Simulation summary

Crystal, Symmetry, Method, Remark, Result
Mn2CrVSe6, R3, r2SCAN, -, single-crystal elastic constant C11 123 GPa; single-crystal elastic constant C12 54.4 GPa; single-crystal elastic constant C13 58.3 GPa; single-crystal elastic constant C33 109 GPa; single-crystal elastic constant C44 37.5 GPa; single-crystal elastic constant C14 -5.8 GPa
MgAgGa2, I4/mmm, r2SCAN, -, single-crystal elastic constant C11 93.8 GPa; single-crystal elastic constant C12 63.9 GPa; single-crystal elastic constant C13 46.4 GPa; single-crystal elastic constant C33 96.8 GPa; single-crystal elastic constant C44 9.2 GPa; single-crystal elastic constant C66 26.0 GPa
YRh5Sn2, Immm, r2SCAN, elastically unstable, single-crystal elastic constant C11 179 GPa; single-crystal elastic constant C12 113 GPa; single-crystal elastic constant C13 132 GPa; single-crystal elastic constant C22 180 GPa; single-crystal elastic constant C23 141 GPa; single-crystal elastic constant C33 238 GPa
FeB2O4, P-1, r2SCAN+U, -, single-crystal elastic constant C45 -8.9 GPa; single-crystal elastic constant C46 -1.8 GPa; single-crystal elastic constant C56 -37.8 GPa
AgSnP2Se6, C2, r2SCAN+rVV10, -, single-crystal elastic constant C11 67.8 GPa; single-crystal elastic constant C12 29.7 GPa; single-crystal elastic constant C13 8.5 GPa; single-crystal elastic constant C22 68.3 GPa; single-crystal elastic constant C23 9.7 GPa; single-crystal elastic constant C33 34.7 GPa
CsVI3, P63/mmc, r2SCAN+U+rVV10, -, single-crystal elastic constant C11 32.1 GPa; single-crystal elastic constant C12 10.1 GPa; single-crystal elastic constant C13 7.0 GPa; single-crystal elastic constant C33 35.7 GPa; single-crystal elastic constant C44 2.5 GPa
BiSc2O2, I4/mmm, r2SCAN, -, single-crystal elastic constant C11 166 GPa; single-crystal elastic constant C12 95.7 GPa; single-crystal elastic constant C13 33.5 GPa; single-crystal elastic constant C33 135 GPa; single-crystal elastic constant C44 17.1 GPa; single-crystal elastic constant C66 76.3 GPa
CaY3Pt4, Pm, r2SCAN, -, single-crystal elastic constant C44 46.1 GPa; single-crystal elastic constant C55 33.7 GPa; single-crystal elastic constant C66 48.7 GPa; single-crystal elastic constant C15 0.8 GPa; single-crystal elastic constant C25 4.5 GPa; single-crystal elastic constant C35 0.6 GPa
V5Mo4, I4/mmm, r2SCAN, -, single-crystal elastic constant C11 372 GPa; single-crystal elastic constant C12 157 GPa; single-crystal elastic constant C13 153 GPa; single-crystal elastic constant C33 384 GPa; single-crystal elastic constant C44 35.2 GPa; single-crystal elastic constant C66 27.4 GPa
LiLa2NbO6, P21/c, r2SCAN, -, single-crystal elastic constant C44 82.6 GPa; single-crystal elastic constant C55 70.2 GPa; single-crystal elastic constant C66 48.0 GPa; single-crystal elastic constant C15 2.8 GPa; single-crystal elastic constant C25 -5.4 GPa; single-crystal elastic constant C35 -3.8 GPa
CaY2S4, Pnma, r2SCAN, -, single-crystal elastic constant C44 17.6 GPa; single-crystal elastic constant C55 35.2 GPa; single-crystal elastic constant C66 41.2 GPa
La3Ru2Cu, P4/mmm, r2SCAN, -, single-crystal elastic constant C11 134 GPa; single-crystal elastic constant C12 43.6 GPa; single-crystal elastic constant C13 52.1 GPa; single-crystal elastic constant C33 118 GPa; single-crystal elastic constant C44 12.6 GPa; single-crystal elastic constant C66 8.4 GPa
NiGe2 (nickel digermanide), Cmce, r2SCAN, -, single-crystal elastic constant C44 56.2 GPa; single-crystal elastic constant C55 33.0 GPa; single-crystal elastic constant C66 31.1 GPa
CaY4Sb5, Immm, r2SCAN+rVV10, -, single-crystal elastic constant C11 97.7 GPa; single-crystal elastic constant C12 18.7 GPa; single-crystal elastic constant C13 60.6 GPa; single-crystal elastic constant C22 146 GPa; single-crystal elastic constant C23 18.3 GPa; single-crystal elastic constant C33 97.5 GPa
YNi9Si3, C2/m, r2SCAN, -, single-crystal elastic constant C11 328 GPa; single-crystal elastic constant C12 119 GPa; single-crystal elastic constant C13 127 GPa; single-crystal elastic constant C22 314 GPa; single-crystal elastic constant C23 147 GPa; single-crystal elastic constant C33 337 GPa
TaNiSe5, Cmcm, r2SCAN+rVV10, -, single-crystal elastic constant C11 142 GPa; single-crystal elastic constant C12 12.0 GPa; single-crystal elastic constant C13 35.9 GPa; single-crystal elastic constant C22 38.1 GPa; single-crystal elastic constant C23 19.0 GPa; single-crystal elastic constant C33 151 GPa